Computed values

| Compound | Symmetry | Case | Method | Frequency at 50% cumulative lattice thermal conductivity [1/cm] | Frequency at 90% cumulative lattice thermal conductivity [1/cm] |
|---|---|---|---|---|---|
| CuYSrS3 | P21/m | at 300 K | DFT (r2SCAN) | 46 | 136 |
| GeS2O8 | C2/c | at 300 K | r2SCAN+rVV10 | 58 | 190 |